First-principles data

At the PET-OMat-S (machine-learned potential) level, V₃Ag₂ (space group #139) shows an E_f of 0.2 eV/atom. According to r2SCAN meta-GGA, Ta5Nb (space group Cmmm) has an E_f of 0.0 eV/atom. According to r2SCAN+rVV10, C₁₂H₁₅NO₄S (space group #2) has an E_f of -0.3 eV/atom. According to PET-OMat-S (machine-learned potential), Y₂PtGe (space group #38) has an E_f of -1.1 eV/atom.